BaF<sub>11</sub>FeTi<sub>2</sub> (I4/m, tetragonal) was studied in PBE+U, where its volume of the conventional unit cell equals 745.2 Å³ and its number of atoms in the cell equals 60.

HfO<sub>4</sub>V (R-3m, rhombohedral) was studied in DFT-PBEsol, where its unit cell volume (hexagonal axes, 18 atoms) equals 173.0 Å³.

AlBPSb (R3m, rhombohedral) was studied in DFT (LDA), where its volume of the unit cell (hexagonal axes, 12 atoms) equals 226.7 Å³.

Within DFT-HSE06, Br<sub>6</sub>PtRa (R-3m, rhombohedral) is found to have a conventional cell volume (hexagonal axes, 24 atoms) of 816.8 Å³ and a volume per atom of 34.03 Å³.

I<sub>2</sub>SSr<sub>2</sub> (C2/m, monoclinic) was studied in vdW-DF-C09, where its unit-cell volume equals 356.3 Å³, its number of formula units Z equals 2 and its volume per atom equals 35.63 Å³.

Within DFT-r2SCAN, HfAsH (P-6m2) is found to have a cell volume (3 atoms) of 40.44 Å³ and a volume per atom of 13.48 Å³.

Within r2SCAN+rVV10, Ba3AgUS6 (R-3c) is found to have a conventional cell volume (hexagonal axes) of 1793 Å³ and a number of atoms in the cell of 66.

Within r2SCAN+rVV10, CdTe<sub>4</sub>Tl<sub>2</sub> (I-4, tetragonal) is found to have a conventional cell volume of 503.2 Å³, a number of atoms in the cell of 14 and a volume per atom of 35.94 Å³.

Within DFT-PBEsol, CaPdAlGe (R3m) is found to have a cell volume (hexagonal axes) of 244.4 Å³, a number of atoms in the cell of 12 and a volume per atom of 20.37 Å³.

Within DFT-r2SCAN, AuGaHfO<sub>3</sub> (P-1, triclinic) is found to have a unit cell volume of 659.5 Å³, a number of formula units Z of 8 and a volume per atom of 13.74 Å³.

AlCdGa<sub>2</sub>La (I-4m2, tetragonal) was studied in DFT-HSE06, where its cell volume (Z = 2) equals 215.1 Å³.

FeLa<sub>2</sub>LiO<sub>6</sub> (R-3, rhombohedral) was studied in DFT-HSE06, where its unit cell volume (hexagonal axes) equals 335.4 Å³, its number of formula units Z equals 3 and its volume per atom equals 11.18 Å³.

Within r2SCAN+rVV10, InSb<sub>4</sub>Te<sub>7</sub> (P-3m1, trigonal) is found to have a cell volume of 387.3 Å³ and a number of formula units Z of 1.

gallium monoxide (Immm, orthorhombic) was studied in DFT-r2SCAN, where its unit cell volume (Z = 4) equals 107.7 Å³.

BGaMnO<sub>5</sub> (P2<sub>1</sub>/c, monoclinic) was studied in r2SCAN+U, where its cell volume V (Z = 4) equals 281.3 Å³.

Within DFT-r2SCAN, C<sub>2</sub>NbTi (P4/mmm, tetragonal) is found to have a volume of the conventional unit cell of 42.93 Å³, a number of atoms in the cell of 4 and a volume per atom of 10.73 Å³.

Within DFT-r2SCAN, GaMg<sub>2</sub>Rh<sub>5</sub>Si<sub>2</sub> (P4/mbm, tetragonal) is found to have a volume of the unit cell of 290.8 Å³ and a number of formula units Z of 2.

europium titanate (Pm-3m, cubic) was studied in r2SCAN0, where its cell volume V equals 58.45 Å³ and its number of atoms in the cell equals 5.

Within r2SCAN+U, inverse spinel nickel aluminate (Imma, orthorhombic) is found to have a volume of the conventional unit cell of 264.9 Å³, a number of formula units Z of 4 and a volume per atom of 9.460 Å³.

Within DFT-r2SCAN, monoclinic potassium hexabromostannate is found to have a unit-cell volume of 606.8 Å³ and a number of formula units Z of 2.

CuMgP (F-43m, cubic) was studied in DFT-r2SCAN, where its unit cell volume (Z = 4) equals 185.2 Å³ and its volume per atom equals 15.43 Å³.

B2S3 (Cmc21) was studied in DFT (LDA), where its unit-cell volume (20 atoms) equals 271.2 Å³ and its volume per atom equals 13.56 Å³.

Within DFT-r2SCAN, BaBi<sub>3</sub>Pd<sub>5</sub> (Cmcm, orthorhombic) is found to have a conventional cell volume (36 atoms) of 842.8 Å³ and a volume per atom of 23.41 Å³.

Within DFT-r2SCAN, CsHg<sub>3</sub>Rb<sub>3</sub> (P6<sub>3</sub>/m, hexagonal) is found to have a cell volume (14 atoms) of 739.8 Å³ and a volume per atom of 52.84 Å³.

Heusler Fe<sub>2</sub>MnSi was studied in MS2, where its unit cell volume equals 171.0 Å³ and its number of formula units Z equals 4.

Within DFT-r2SCAN, CuPdTi (I4mm, tetragonal) is found to have a conventional cell volume of 85.22 Å³ and a number of atoms in the cell of 6.

Within PET-OMat-S (machine-learned potential), AlGaInSb<sub>3</sub> (P3m1, trigonal) is found to have a conventional cell volume of 193.4 Å³ and a number of atoms in the cell of 6.

wurtzite gallium phosphide (P6<sub>3</sub>mc, hexagonal) was studied in DFT-HSE06, where its conventional cell volume (Z = 2) equals 81.72 Å³ and its volume per atom equals 20.43 Å³.

Within DFT-HSE06, CdNaO<sub>2</sub>Rb (Pnma, orthorhombic) is found to have a volume of the conventional unit cell of 344.2 Å³ and a number of formula units Z of 4.

Cu<sub>3</sub>In<sub>3</sub>Ni<sub>4</sub> (P2/m, monoclinic) was studied in HISS, where its volume of the conventional unit cell (10 atoms) equals 150.4 Å³.

Within DFT-r2SCAN, CdPdTi<sub>6</sub> (Pm-3, cubic) is found to have a cell volume V (Z = 1) of 133.8 Å³.

Cu<sub>5</sub>Rh (P2/m, monoclinic) was studied in DFT-r2SCAN, where its volume of the unit cell (Z = 1) equals 71.41 Å³.